DFT results

* Be2MgS3 (No. 9): r2SCAN+rVV10 conventional cell volume 402.2 Å³, number of atoms in the cell 24, volume per atom 16.76 Å³
* WSSe (P-3m1): optB88-vdW conventional cell volume (6 atoms) 120.0 Å³
* C6CuF5 (No. 63): rev-vdW-DF2 conventional cell volume 582.3 Å³, number of formula units Z 4, volume per atom 12.13 Å³
* Fe2Ni9Pt (No. 65): PET-OMat-S (machine-learned potential) conventional cell volume 273.4 Å³, number of formula units Z 2
* As6Ge5TeZn4 (No. 216): r²SCAN conventional cell volume (Z = 4) 1493 Å³, volume per atom 23.33 Å³
* CSi7Sn4 (No. 156): HSE06 conventional cell volume 277.1 Å³, number of atoms in the cell 12
* Ag6BaSn2 (No. 166): r2SCAN+rVV10 conventional cell volume (hexagonal axes) 628.0 Å³, number of atoms in the cell 27, volume per atom 23.26 Å³
* InLaTe2 (No. 38): r²SCAN conventional cell volume (8 atoms) 252.9 Å³, volume per atom 31.61 Å³
* La8O3N4 (C2/m): r²SCAN conventional cell volume (30 atoms) 573.0 Å³, volume per atom 19.10 Å³
* As2La3N3Ni2 (No. 139): r²SCAN conventional cell volume 330.2 Å³, number of formula units Z 2
* ferroelectric sodium nitrite: LDA conventional cell volume (Z = 2) 96.48 Å³
* TiAs (titanium arsenide) (No. 225): MACE-MPA-0 (machine-learned potential) conventional cell volume 135.5 Å³, number of atoms in the cell 8
* AgGaP2S2Se4 (No. 5): HSE06+D3 conventional cell volume 462.0 Å³, number of atoms in the cell 20
* Ta2N (ditantalum nitride) (No. 162): PET-MAD-S 1.6 (machine-learned potential) conventional cell volume (Z = 3) 120.1 Å³
* Ti6Cr6SnGe5 (P-62m): r²SCAN conventional cell volume 282.2 Å³, number of atoms in the cell 18, volume per atom 15.68 Å³
* RbAu (Pm-3m): r²SCAN conventional cell volume (Z = 1) 68.93 Å³